Within DFT (r2SCAN), AgCdInMgS4 (space group Cm) is found to have a cell volume of 388.1 Å³ and a number of atoms in the cell of 16.